* 2H delafossite AlCuO2, chromium-on-copper substitution (CrCu): r2SCAN with HSE06 band edges emission width at 300 K (electron capture at charge +1) 0.37 eV
* wurtzite GaN [P63mc], C on N's site: r2SCAN with HSE06 band edges emission width at 300 K (electron capture at charge 0) 0.38 eV
* Zr3HfO8 [P1], niobium-on-zirconium substitution (NbZr), 1a site at (0.53, 1.0, 0.5): HSE06 hybrid DFT emission width at 300 K (hole capture at charge 0) 0.68 eV
* Al7ScN8 [Cm], nitrogen vacancy (VN), 2a site at (0.76, 0, 0.65): HSE06 hybrid DFT (remark: further charges may be stable) emission width at 300 K (hole capture at charge 0) 0.56 eV
* Al2Se3 [Cc], arsenic-on-selenium substitution (AsSe), 4a site at (0.36, 0.41, 0.12): r2SCAN with HSE06 band edges (remark: further charges may be stable) emission width at 300 K (electron capture at charge 0) 0.42 eV
* rutile TiO2, iron-on-titanium substitution (FeTi): r2SCAN with HSE06 band edges (remark: further charges may be stable) emission width at 300 K (electron capture at charge 0) 0.73 eV